Calculated properties

* SrPbCdO<sub>2</sub>Br<sub>2</sub> (space group Cm, No. 8): SevenNet-l3i5 (machine-learned potential) volume of the conventional unit cell 339.5 Å³, number of formula units Z 2
* ZrTe<sub>5</sub> (space group Cmcm, No. 63): MACE-MPA-0+D3(BJ) (machine-learned potential) unit cell volume 786.2 Å³, number of formula units Z 4, volume per atom 32.76 Å³
* pyrochlore Pt<sub>2</sub>In<sub>2</sub>O<sub>7</sub>: r2SCAN unit-cell volume (88 atoms) 997.9 Å³
* KLiUSe<sub>3</sub> (space group Cmcm, No. 63): r²SCAN+rVV10 volume of the unit cell (Z = 4) 643.2 Å³
* LiGe<sub>2</sub>N<sub>3</sub> (space group Cmc2<sub>1</sub>, No. 36): PET-MAD-S 1.6 (machine-learned potential) unit cell volume (Z = 4) 265.2 Å³, volume per atom 11.05 Å³
* CsNaTe (space group P4/nmm, No. 129): PBEsol unit-cell volume (6 atoms) 234.5 Å³
* HfZrTiN3 (space group P-6m2): PBEsol cell volume (Z = 2) 130.3 Å³
* Cu5NiSb2 (space group I4/mmm): r2SCAN volume of the unit cell 225.0 Å³, number of formula units Z 2, volume per atom 14.06 Å³